crystal	space group	method	remark	formation energy [eV/atom]
Pb7S5Se2	C2/m	r2SCAN+rVV10	doubtful: it includes the strain energy of another functional's geometry	-0.73